Computed values

| Formula | Symmetry | Functional | Result |
|---|---|---|---|
| Tl$_2$AgZnF$_6$ | I4/mmm, tetragonal | r²SCAN shifted to the HSE06 gap | calculated onset–gap separation (E$_{onset}$ − E$_{gap}$) 0.19 eV; photon energy at which the direct absorption coefficient reaches 10 μm⁻¹ 2.38 eV; linear absorption coefficient (direct transitions, 589 nm) 0.00 per μm; theoretical maximum power conversion efficiency of a 0.5 μm thick solar cell from direct absorption 14.6 % |
| NiCo3O4 | Pm-3m | r²SCAN+U | largest local moment 2.59 Bohr magnetons; μ$_{0M}$ 0.00 T; min(E$_{non}$-FM) − E$_{FM}$ -78.3 meV per magnetic atom |
| C10H12CdN4O4 | P-1 | r²SCAN+rVV10 | highest lattice vibrational frequency 3245 cm⁻¹; phonon band center 1076 cm⁻¹; Debye temperature from the first moment of the phonon density of states 2064 K; widest phononic band gap 1282 cm⁻¹; zero-point energy 200.1 meV/atom; gravimetric heat capacity at constant volume (298 K) 0.845 J g⁻¹ K⁻¹ |
| YMoAlC | F-43m, cubic | DFT (r2SCAN) | E$_{form}$ -0.3 eV per atom |